trigonal MgZrN2 [P3m1]
functional: PET-MAD-S 1.6 (machine-learned potential)
cell volume: 50.83 Å³
number of formula units Z: 1

Hf2ZrS6 [Cm]
functional: DFT (PBEsol)
cell volume (18 atoms): 392.9 Å³
volume per atom: 21.83 Å³

cubic RuGe [Pm-3m]
functional: DFT (r2SCAN)
cell volume (Z = 1): 27.28 Å³

triclinic CuRu2V3O12 [P-1]
functional: r2SCAN+U
cell volume (36 atoms): 470.2 Å³
volume per atom: 13.06 Å³

TaN [P63/mmc]
functional: DFT (PBE)
cell volume: 43.69 Å³
number of atoms in the cell: 4

rhombohedral AlInN2 [R-3m]
functional: MACE-MPA-0 (machine-learned potential)
cell volume (hexagonal axes): 128.7 Å³
number of formula units Z: 3

tetragonal TiTaCu [P4/nmm]
functional: MACE-MPA-0 (machine-learned potential)
cell volume (Z = 2): 94.41 Å³

TlPO4 [Cmcm]
functional: r2SCAN+rVV10
cell volume: 308.6 Å³
number of atoms in the cell: 24
volume per atom: 12.86 Å³